{"compound": "SrFI/ZrSe2 heterobilayer", "method": "r2SCAN+rVV10 with HSE06 band edges", "electron barrier from the lower sheet into the upper [eV]": 3.12}